Calculated properties

Bi$_{2}$O$_{2}$(SO$_{4}$) [P2$_{1}$/c] by HSE06 -> magnetic moment 0.00 μB per formula unit
tetragonal yttrium niobate [I4$_{1}$/a] by r2SCAN -> net magnetic moment 0.00 μB/formula unit
PbCd$_{2}$Cl$_{6}$ [P$\bar{3}$1m] by r2SCAN -> magnetic moment per formula unit 0.00 μB
Mg$_{2}$NiO$_{3}$ [P$\bar{3}$m1] by TASK -> net moment 2.00 μB/formula unit